Task: estimate the r2SCAN result for KAgP2O6 (space group P21/c).
Answer: mean Bader basin volume V_Bader of K 19.9 Å3, mean Bader basin volume V_Bader of Ag 21.0 Å3, mean Bader basin volume V_Bader of P 3.0 Å3 and mean Bader basin volume V_Bader of O 16.3 Å3